formula & space group & case & functional & volume per atom [Å3/atom] \\
\hline
CuZnSe2 & Pmn21 & - & DFT (r2SCAN) & 21.4 \\
Co$_2$GeMn & Fm$\bar{3}$m & biaxial ε$_∥$ = +1.6%, (001) plane & DFT (r2SCAN) & 11.7 \\